First-principles data

r²SCAN predicts that Sc4Si3 in I-43d (remark: only rough, in a semimetal) has a ratio of the second-largest to the largest principal plasma energy of 1.
r2SCAN+rVV10 predicts that hexagonal Sc2RuAl3 in P63/mmc has a ratio of the second-largest to the largest principal plasma energy of 0.90, a solar absorptance αs (flat surface) of 43 %, a light transmittance τv of a layer of thickness 10 nm under daylight illumination of 22 %, a LSPR quality factor −ε′/ε″ (λ = 633 nm) of 0.03, a power reflection coefficient at 633 nm of 57 % and an absolute reflectance anisotropy between polarizations at 633 nm of 5 points.
r²SCAN gives orthorhombic TiMo2Si6 in C222 a ratio of the second-largest to the largest principal plasma energy of 0.79, a solar absorptance αs (flat surface) of 51 %, a light transmittance τv of a layer of thickness 200 nm under daylight illumination of 0.00 %, a LSPR quality factor −ε′/ε″ (λ = 555 nm) of 0.00, a power reflection coefficient at 555 nm of 51 % and an absolute reflectance anisotropy between polarizations at 555 nm of 4 points.
r²SCAN gives hexagonal Lu3NiGa5 in P-62m a ratio of the second-largest to the largest principal plasma energy of 0.98, a solar absorptance αs (flat surface) of 45 %, a light transmittance τv of a layer of thickness 10 nm under daylight illumination of 20 %, a LSPR quality factor −ε′/ε″ (λ = 633 nm) of 0.00, a power reflection coefficient at 633 nm of 56 % and an absolute reflectance anisotropy between polarizations at 633 nm of 0 points.
r²SCAN predicts that hexagonal SrMg2Cd3 in P6/mmm has a ratio of the second-largest to the largest principal plasma energy of 0.91, a solar absorptance αs (flat surface) of 30 %, a light transmittance τv of a layer of thickness 10 nm under daylight illumination of 25 %, a LSPR quality factor −ε′/ε″ (λ = 350 nm) of 1.00, a power reflection coefficient at 350 nm of 64 % and an absolute reflectance anisotropy between polarizations at 350 nm of 0 points.
r²SCAN gives monoclinic BaMg11Au in C2/m a ratio of the second-largest to the largest principal plasma energy of 0.83, a solar absorptance αs (flat surface) of 21 %, a light transmittance τv of a layer of thickness 10 nm under daylight illumination of 25 %, a LSPR quality factor −ε′/ε″ (λ = 633 nm) of 1.32, a power reflection coefficient at 633 nm of 79 % and an absolute reflectance anisotropy between polarizations at 633 nm of 2 points.
r²SCAN predicts that rhombohedral V7W in R-3m has a ratio of the second-largest to the largest principal plasma energy of 0.99, a solar absorptance αs (flat surface) of 36 %, a light transmittance τv of a layer of thickness 10 nm under daylight illumination of 19 %, a LSPR quality factor −ε′/ε″ (λ = 633 nm) of 0.00, a power reflection coefficient at 633 nm of 53 % and an absolute reflectance anisotropy between polarizations at 633 nm of 0 points.